Calculated properties

- V$_3$O$_5$F$_3$ (Cc): r²SCAN+U volume 11.2 Å³ per atom